Calculated properties

## BaHf15O31 [P1]
r2SCAN results
unit cell volume (Z = 1): 565.9 Å³